Simulation summary

At the EAM (force field) level, tetragonal ordered W$_{0.4}$Mo$_{0.6}$ (I4/mmm) shows a unit-cell volume of 158.4 Å³ and a number of atoms in the cell of 10.
At the DFT-PBEsol level, trigonal Ta$_{4}$Cr$_{2}$C$_{3}$ (P3m1) shows a unit cell volume of 110.7 Å³ and a number of atoms in the cell of 9.
At the r2SCAN+D3(BJ) level, rhombohedral TaSe$_{2}$ (R$\bar{3}$m) shows a cell volume V (hexagonal axes) of 202.0 Å³ and a number of atoms in the cell of 9.
At the MACE-MPA-0+D3(BJ) (machine-learned potential) level, half-Heusler TiNiSn (F$\bar{4}$3m) shows a unit cell volume (Z = 4) of 203.4 Å³.
At the DFT-r2SCAN level, tetragonal Y$_{4}$HfN$_{5}$ (I4) shows a cell volume V (Z = 2) of 277.8 Å³ and a volume per atom of 13.89 Å³.
According to DFT (LDA), tetragonal Y$_{2}$ScMg (P4mm) has a cell volume (4 atoms) of 102.9 Å³.
According to DFT-r2SCAN, tetragonal TiIr$_{4}$Zn$_{2}$Ga (P4/mmm) has a conventional cell volume (8 atoms) of 110.6 Å³ and a volume per atom of 13.82 Å³.
According to DFT-HSE06, ZrSi2C3 (Imm2) has a unit cell volume (12 atoms) of 144.7 Å³.
According to DFT-HSE06, trigonal La$_{2}$Au$_{6}$Si (P$\bar{3}$m1) has a unit cell volume of 192.5 Å³, a number of atoms in the cell of 9 and a volume per atom of 21.39 Å³.
At the r2SCAN+rVV10 level, cubic Cu$_{3}$TiTe$_{4}$ (P$\bar{4}$3m) shows a volume of the conventional unit cell of 201.1 Å³, a number of atoms in the cell of 8 and a volume per atom of 25.14 Å³.
At the SevenNet-0+D3(BJ) (machine-learned potential) level, rhombohedral CdCS$_{3}$ (R$\bar{3}$c) shows a unit cell volume (hexagonal axes, 30 atoms) of 593.0 Å³.
According to r2SCAN+rVV10, rhombohedral ordered K$_{0.8}$Na$_{0.2}$Cl (R$\bar{3}$m) has a unit cell volume (hexagonal axes) of 853.2 Å³ and a number of atoms in the cell of 30.